{"formula": "VPoS2", "sg": "C2/m", "xc": "r²SCAN+rVV10", "total magnetic moment [μB/formula unit]": 1.10}
{"formula": "CuZr3(P2O7)4", "sg": "P1", "xc": "DFT (r2SCAN)", "remark": "the magnetic order is undecided", "total magnetic moment [μB/formula unit]": 3.00}
{"formula": "CuI", "sg": "Cmcm", "xc": "r²SCAN+rVV10", "total magnetic moment [μB/formula unit]": 0.00}
{"formula": "KAuTe", "sg": "P63/mmc", "xc": "hybrid DFT (HSE06)", "total magnetic moment [μB/formula unit]": 0.00}
{"formula": "Ba3Mg", "sg": "P4/mmm", "xc": "DFT (r2SCAN)", "total magnetic moment [μB/formula unit]": 0.1}
{"formula": "TlCu4F7", "sg": "Immm", "xc": "r²SCAN+U", "total magnetic moment [μB/formula unit]": 2.00}
{"formula": "Cs2NbOF5", "sg": "I4mm", "xc": "r²SCAN+rVV10", "total magnetic moment [μB/formula unit]": 0.00}
{"formula": "ZrVS2Se2", "sg": "P-3m1", "xc": "DFT (LDA)", "remark": "another spin order may be lower", "total magnetic moment [μB/formula unit]": 0.91}
{"formula": "Fe6Zn2C", "sg": "Fm-3m", "xc": "DFT (r2SCAN)", "total magnetic moment [μB/formula unit]": 14.95}
{"formula": "Pt3Fe", "sg": "P4/mmm", "xc": "DFT-PBE", "total magnetic moment [μB/formula unit]": 0.00}
{"formula": "Y3O4", "sg": "C2/m", "xc": "DFT (r2SCAN)", "total magnetic moment [μB/formula unit]": 0.00}
{"formula": "Li3AuS2", "sg": "R-3c", "xc": "r²SCAN+rVV10", "total magnetic moment [μB/formula unit]": 0.00}